compound, symmetry, theory, remark, result, measured
hexagonal Mg-Sn compound Mg7Sn, P-6m2, DFT-r2SCAN, -, energy above hull 54 meV/atom; cohesive energy 1.95 eV/atom; states at Fermi level 0.43 per eV per atom; unenhanced Sommerfeld coefficient 8.08 mJ/(mol K²); density 2.66 g/cm³; formation energy with spin-orbit coupling -0.043 eV/atom, -
orthorhombic Y-Fe-In compound YFe6In6, Immm, DFT-r2SCAN, -, energy above hull 100 meV/atom; cohesive energy 3.64 eV/atom; states at Fermi level 0.59 per eV per atom; unenhanced Sommerfeld coefficient 17.9 mJ/(mol K²); density 8.09 g/cm³, -
orthorhombic lanthanum zinc silicide La3ZnSi3, Imm2, DFT-r2SCAN, -, energy above hull 17 meV/atom; cohesive energy 4.65 eV/atom; states at Fermi level 0.43 per eV per atom; unenhanced Sommerfeld coefficient 7.14 mJ/(mol K²); density 5.48 g/cm³, -
monoclinic La-Rh-Al compound La2Rh3Al9, C2/c, DFT-r2SCAN, -, energy above hull 0.0 meV/atom; cohesive energy 4.87 eV/atom; states at Fermi level 0.39 per eV per atom; unenhanced Sommerfeld coefficient 12.7 mJ/(mol K²); density 5.61 g/cm³, -
Hf3Te2, I4/mmm, r²SCAN+rVV10, -, energy above hull 0.0 meV/atom; cohesive energy 5.72 eV/atom; states at Fermi level 0.38 per eV per atom; unenhanced Sommerfeld coefficient 4.45 mJ/(mol K²); density 10.6 g/cm³; formation energy with spin-orbit coupling -0.705 eV/atom, -
rhombohedral Mo-Fe compound MoFe, R-3m, DFT-r2SCAN, -, energy above hull 144 meV/atom; cohesive energy 5.00 eV/atom; states at Fermi level 0.93 per eV per atom; unenhanced Sommerfeld coefficient 4.40 mJ/(mol K²); density 9.35 g/cm³, MoFe (P42/mnm): density 9 g/cm³
cubic Hf-Rh-Cu-In compound HfRhCuIn, F-43m, DFT-r2SCAN, -, energy above hull 47 meV/atom; cohesive energy 5.02 eV/atom; states at Fermi level 0.55 per eV per atom; unenhanced Sommerfeld coefficient 5.16 mJ/(mol K²); density 11.57 g/cm³; formation energy with spin-orbit coupling -0.500 eV/atom, -
Remeika phase Nd3Co4Sn13, Pm-3n, DFT-r2SCAN, 4f levels left out, energy above hull 38 meV/atom; states at Fermi level 0.36 per eV per atom; unenhanced Sommerfeld coefficient 17.0 mJ/(mol K²); density 8.36 g/cm³; formation energy with spin-orbit coupling -0.280 eV/atom, -
6H-CaAlSi, -, DFT-r2SCAN, -, energy above hull 0.0 meV/atom; cohesive energy 3.89 eV/atom; states at Fermi level 0.32 per eV per atom; unenhanced Sommerfeld coefficient 2.28 mJ/(mol K²); density 2.36 g/cm³, -
SrNi6In6, Immm, DFT-r2SCAN, -, energy above hull 96 meV/atom; cohesive energy 3.58 eV/atom; states at Fermi level 0.58 per eV per atom; unenhanced Sommerfeld coefficient 17.7 mJ/(mol K²); density 8.58 g/cm³, -
orthorhombic Ca-Zn-Ga compound CaZnGa, Pnma, DFT-r2SCAN, -, energy above hull 5 meV/atom; cohesive energy 2.62 eV/atom; states at Fermi level 0.45 per eV per atom; unenhanced Sommerfeld coefficient 3.18 mJ/(mol K²); density 4.69 g/cm³, -
tetragonal Ba-Mg-Ag-Bi compound Ba2Mg3AgBi4, P-4m2, r²SCAN+rVV10, -, energy above hull 129 meV/atom; cohesive energy 2.92 eV/atom; states at Fermi level 0.23 per eV per atom; unenhanced Sommerfeld coefficient 5.5 mJ/(mol K²); density 6.94 g/cm³; formation energy with spin-orbit coupling -0.575 eV/atom, -